Simulation summary

r2SCAN with HSE06 band edges predicts that Ag on Au's site in Ag3AuSe2 in I4132 (in the growth that favours it most) has a formation energy at the VBM for charge state 0 of 0.00 eV.
r2SCAN+rVV10 with HSE06 band edges gives the point defect S_Cd in orthorhombic Cd4SeS3 in Pmn21, #31 (site 2a at 0 0.82 0.48, in the growth that favours it most) a formation energy at the VBM for charge state +2 of 1.43 eV, a formation energy at the VBM for charge state +1 of 1.66 eV, a formation energy at the VBM for charge state 0 of 2.21 eV, a formation energy at the VBM for charge state -1 of 3.78 eV and a formation energy at the VBM for charge state -2 of 5.56 eV.
r2SCAN with HSE06 band edges predicts that the point defect Al_Zr in o-zirconium(IV) nitride (site 4c at 0.07 0.25 0.12, in equilibrium with the phases into which the crystal would decompose) has a formation energy at the VBM for charge state +3 of 1.71 eV, a formation energy at the VBM for charge state +2 of 2.33 eV, a formation energy at the VBM for charge state +1 of 3.32 eV and a formation energy at the VBM for charge state -1 of 3.17 eV.
r2SCAN with HSE06 band edges gives the point defect Cl_O in orthorhombic Rb2PbO3 in Pnma, #62 (site 4c at 0.34 0.25 0.39, in the growth that favours it most) (remark: further charges may be stable) a formation energy at the VBM for charge state -1 of 4.82 eV.
r2SCAN with HSE06 band edges gives the point defect F_S in orthorhombic CdZn4Se4S in Imm2, #44 (in the growth that favours it most) a formation energy at the VBM for charge state +1 of -0.54 eV, a formation energy at the VBM for charge state 0 of 1.44 eV and a formation energy at the VBM for charge state -1 of 2.97 eV.
r2SCAN with HSE06 band edges predicts that F on O's site in BaGa2Ge2O8 in P21/c (site 4e at 0.43 0.19 0.57, in the growth that favours it most) has a formation energy at the VBM for charge state +1 of -2.10 eV, a formation energy at the VBM for charge state 0 of 2.24 eV and a formation energy at the VBM for charge state -1 of 5.71 eV.
r2SCAN with HSE06 band edges predicts that the point defect N_O in LiNbO3-type zinc metatitanate (in the growth that favours it most) has a formation energy at the VBM for charge state +3 of -1.70 eV, a formation energy at the VBM for charge state 0 of 2.66 eV and a formation energy at the VBM for charge state -1 of 4.33 eV.
r2SCAN+rVV10 with HSE06 band edges predicts that the point defect H_i in bulk Janus 3R-molybdenum sulfide selenide (in the growth that favours it most) has a formation energy at the VBM for charge state +1 of 1.19 eV, a formation energy at the VBM for charge state 0 of 2.12 eV and a formation energy at the VBM for charge state -1 of 3.41 eV.
r2SCAN with HSE06 band edges predicts that Mg on Na's site in Na4GeO4 in P-1 (site 2i at 0.26 0.24 0.01, in the growth that favours it most) has a formation energy at the VBM for charge state +1 of -2.61 eV and a formation energy at the VBM for charge state 0 of 1.90 eV.
r2SCAN+rVV10 with HSE06 band edges predicts that the point defect Te_Sb in orthorhombic Ba5Sb4 in Cmce, #64 (site 8d at 0.2 0 0, in the growth that favours it most) has a formation energy at the VBM for charge state +1 of -0.02 eV, a formation energy at the VBM for charge state 0 of 0.32 eV and a formation energy at the VBM for charge state -1 of 0.75 eV.
r2SCAN with HSE06 band edges predicts that C on Ga's site in zinc-blende GaAs in F-43m (in the growth that favours it most) has a formation energy at the VBM for charge state +1 of 3.33 eV, a formation energy at the VBM for charge state 0 of 4.20 eV, a formation energy at the VBM for charge state -1 of 5.39 eV and a formation energy at the VBM for charge state -2 of 7.11 eV.
r2SCAN+rVV10 with HSE06 band edges gives the point defect Te_Sn in rhombohedral Sn3TeSe8 in R-3m, #166 (in the growth that favours it most) (remark: further charges may be stable; Its formation energy is below zero at every Fermi level, so either the crystal takes up this defect in bulk, or a competing phase that would limit it isn't listed) a formation energy at the VBM for charge state 0 of -0.14 eV.
r2SCAN with HSE06 band edges gives the point defect Sb_Ge in orthorhombic Mg2GeSiN4 in Pmn21, #31 (in the growth that favours it most) a formation energy at the VBM for charge state +1 of 0.14 eV, a formation energy at the VBM for charge state 0 of 3.03 eV and a formation energy at the VBM for charge state -1 of 6.27 eV.
r2SCAN+rVV10 with HSE06 band edges gives the point defect V_Ag in orthorhombic CaAg2SiSe4 in I222, #23 (in the growth that favours it most) (remark: Its formation energy is below zero at every Fermi level, so either the crystal takes up this defect in bulk, or a competing phase that would limit it isn't listed) a formation energy at the VBM for charge state 0 of -0.70 eV and a formation energy at the VBM for charge state -1 of -0.68 eV.
r2SCAN with HSE06 band edges gives interstitial H in Sr2MgMoO6 in I4/m (in the growth that favours it most) (remark: further charges may be stable) a formation energy at the VBM for charge state +1 of -1.63 eV and a formation energy at the VBM for charge state 0 of 1.20 eV.
r2SCAN with HSE06 band edges predicts that the point defect V_Li in orthorhombic Li2Mg2(SO4)3 in Pbcn, #60 (in the growth that favours it most) (remark: further charges may be stable) has a formation energy at the VBM for charge state 0 of 0.84 eV and a formation energy at the VBM for charge state -1 of 2.89 eV.
r2SCAN+rVV10 with HSE06 band edges predicts that the point defect Ag_In in monoclinic Ag2In2SeS3 in C2, #5 (in the growth that favours it most) (remark: further charges may be stable) has a formation energy at the VBM for charge state 0 of 1.76 eV, a formation energy at the VBM for charge state -1 of 2.00 eV and a formation energy at the VBM for charge state -2 of 3.12 eV.
r2SCAN with HSE06 band edges predicts that the point defect V_Bi in orthorhombic Bi2O2(SeO4) in Ccce, #68 (in equilibrium with the phases into which the crystal would decompose) (remark: further charges may be stable) has a formation energy at the VBM for charge state +1 of 2.21 eV, a formation energy at the VBM for charge state 0 of 3.63 eV, a formation energy at the VBM for charge state -1 of 4.84 eV and a formation energy at the VBM for charge state -3 of 6.77 eV.
r2SCAN with HSE06 band edges gives the point defect H_i in orthorhombic Ba2Y(CO3)2F3 in Pbcn, #60 (in the growth that favours it most) a formation energy at the VBM for charge state +1 of -1.77 eV and a formation energy at the VBM for charge state -1 of 5.74 eV.
r2SCAN with HSE06 band edges gives the point defect Sn_Si in α-silicon nitride in P31c, #159 (site 6c at 0.08 0.51 0, in the growth that favours it most) a formation energy at the VBM for charge state 0 of 2.81 eV, a formation energy at the VBM for charge state -1 of 7.97 eV and a formation energy at the VBM for charge state -2 of 11.77 eV.
r2SCAN+rVV10 with HSE06 band edges gives the point defect Se_Ge in monoclinic GeSeS in P21/c, #14 (in the growth that favours it most) (remark: further charges may be stable) a formation energy at the VBM for charge state +2 of 0.10 eV, a formation energy at the VBM for charge state +1 of 1.04 eV and a formation energy at the VBM for charge state 0 of 1.50 eV.
r2SCAN with HSE06 band edges gives the point defect Co_Ti in cubic Sr6TiO8 in Fm-3m, #225 (in the growth that favours it most) (remark: further charges may be stable) a formation energy at the VBM for charge state 0 of 0.92 eV, a formation energy at the VBM for charge state -1 of 2.88 eV and a formation energy at the VBM for charge state -2 of 5.73 eV.
r2SCAN+rVV10 with HSE06 band edges gives the point defect V_N in tetragonal SrCa2BiN in P4/mmm, #123 (in the growth that favours it most) (remark: further charges may be stable) a formation energy at the VBM for charge state +3 of -0.41 eV, a formation energy at the VBM for charge state +2 of -0.94 eV, a formation energy at the VBM for charge state +1 of -0.37 eV and a formation energy at the VBM for charge state 0 of 0.46 eV.
r2SCAN with HSE06 band edges gives the point defect La_Hf in monoclinic hafnia in P21/c, #14 (in the growth that favours it most) a formation energy at the VBM for charge state +1 of 2.70 eV, a formation energy at the VBM for charge state 0 of 3.24 eV and a formation energy at the VBM for charge state -1 of 4.03 eV.